Computed values

Q: What does DFT (PBEsol) give for AgAuB2S4 (I-4, #82)?
A: The cell volume V (Z = 2) is 250.0 Å³ and the volume per atom is 15.63 Å³.

Q: What does r2SCAN meta-GGA give for CuO6Y3 (P-1, #2)?
A: The conventional cell volume (10 atoms) is 128.6 Å³.

Q: What does BLYP give for wurtzite magnesium telluride (P6_3mc, #186)?
A: The volume of the conventional unit cell (4 atoms) is 142.9 Å³.

Q: What does DFT (PBEsol) give for Sc3N (R-3c)?
A: The volume of the conventional unit cell (hexagonal axes) is 420.3 Å³ and the number of formula units Z is 6.

Q: What does r2SCAN+U give for KMo2O6Sr (I-4m2, #119)?
A: The unit-cell volume (Z = 2) is 251.8 Å³.

Task: estimate the optB88-vdW result for L12 ZrAl3 (Pm-3m).
Answer: unit cell volume 69.32 Å³ and number of formula units Z 1

Q: What does MACE-MPA-0 (machine-learned potential) give for BaY (Cmmm, #65)?
A: The unit cell volume is 173.8 Å³ and the number of atoms in the cell is 4.

Q: What does optB88-vdW give for GePdRu (P6_3/mmc, #194)?
A: The unit cell volume is 90.05 Å³, the number of formula units Z is 2 and the volume per atom is 15.01 Å³.